Computed values

* CaTlO₆I (space group P312, #149): SevenNet-0+D3(BJ) (machine-learned potential) volume of the unit cell (Z = 1) 128.2 Å³
* CdI2-type GeI₂: r2SCAN+rVV10 volume of the unit cell (Z = 1) 106.5 Å³, volume per atom 35.49 Å³
* BaLaCoGa₆ (space group F-43m, #216): r²SCAN volume of the unit cell 754.6 Å³, number of formula units Z 4
* LiCu₃ (space group R-3m, #166): HSE volume of the unit cell (hexagonal axes) 146.0 Å³, number of formula units Z 3
* TaCl₅ (space group C2/m, #12): PET-MAD (a learned potential that was trained on r2SCAN), at its own relaxed structure and not DFT's volume of the unit cell 2038 Å³, number of formula units Z 12
* Sr2AgZn3 (space group Imm2): r²SCAN volume of the unit cell 305.5 Å³, number of formula units Z 2, volume per atom 25.46 Å³
* Mn2HgGa (space group P4/mmm): GGA-PBEsol volume of the unit cell (4 atoms) 58.65 Å³
* ScAl3C3 (space group P63/mmc): r²SCAN volume of the unit cell 162.1 Å³, number of formula units Z 2
* CsSiTe₃ (space group P-1, #2): LDA (remark: doubtful: it relaxed to a cell whose proportions differ from the given one's by over 8%) volume of the unit cell (Z = 2) 364.6 Å³
* TiSiC₂ (space group P6₃mc, #186): GGA-PBE volume of the unit cell (Z = 2) 94.70 Å³
* Na₃AsS₃ (space group P2₁3, #198): r²SCAN volume of the unit cell 621.6 Å³, number of atoms in the cell 28, volume per atom 22.20 Å³
* Ta₂WMo₆ (space group C2/m, #12): PET-OMat-S (machine-learned potential) volume of the unit cell (Z = 2) 293.4 Å³
* Li₂Be₂AsSb (space group P-6m2, #187): SCAN volume of the unit cell 105.3 Å³, number of formula units Z 1, volume per atom 17.55 Å³
* epsilon-InSe: PBEsol+D3(BJ) volume of the unit cell (8 atoms) 221.4 Å³
* Hf₃ZrC₂N₂ (space group R3m, #160): PET-OMAD-S (machine-learned potential) volume of the unit cell (hexagonal axes) 286.2 Å³, number of formula units Z 3, volume per atom 11.93 Å³
* Sn3ZnS4 (space group R-3m): r²SCAN volume of the unit cell (hexagonal axes, Z = 3) 536.2 Å³
* La₂Zn₄Ga₃Al (space group P-4m2, #115): r²SCAN volume of the unit cell 195.2 Å³, number of formula units Z 1
* Cu₅Si (space group Cmmm, #65): LDA volume of the unit cell (Z = 2) 134.9 Å³
* MgHgSe₂ (space group Pmn2₁, #31): r²SCAN volume of the unit cell 205.8 Å³, number of formula units Z 2
* tetragonal VIr: r²SCAN volume of the unit cell (Z = 1) 27.28 Å³
* WGa₃ (space group I4/mmm, #139): PET-MAD-S 1.6 (machine-learned potential) volume of the unit cell (Z = 2) 119.3 Å³, volume per atom 14.92 Å³
* MgGeSb₂O₈ (space group C2/m, #12): MACE-MPA-0 (machine-learned potential) volume of the unit cell 309.7 Å³, number of formula units Z 2, volume per atom 12.90 Å³
* Hf₂SnS₄Se₂ (space group Cm, #8): HSE06+D3 volume of the unit cell (18 atoms) 437.5 Å³
* CaAl₂O₄ (space group P2₁/m, #11): HSE volume of the unit cell 141.5 Å³, number of atoms in the cell 14